Computed values

CsRbNaScF6 [P42/mmc]; rev-vdW-DF2; conventional cell volume: 337.5 Å³; number of atoms in the cell: 20
CaAgGaTe3 [Cm]; PBEsol; cell volume: 405.5 Å³; number of atoms in the cell: 12; volume per atom: 33.79 Å³
CaMgCo2Si2 [P-3m1]; PET-OMat-S (machine-learned potential); unit cell volume (6 atoms): 97.50 Å³; volume per atom: 16.25 Å³
In4GaAs5 [I-4]; r2SCAN; volume of the unit cell: 544.8 Å³; number of formula units Z: 2
Ta2NbCN2 [Amm2]; PET-MAD-S 1.6 (machine-learned potential); unit cell volume (Z = 2): 139.6 Å³
In3GaAl4N8 [P1]; PBE; cell volume: 202.5 Å³; number of atoms in the cell: 16; volume per atom: 12.66 Å³
CsTl4F5 [Ama2]; PBE; unit cell volume: 1024 Å³; number of formula units Z: 4; volume per atom: 25.59 Å³
NaCd4As3 [R-3m]; r2SCAN; unit-cell volume (hexagonal axes, Z = 3): 589.2 Å³; volume per atom: 24.55 Å³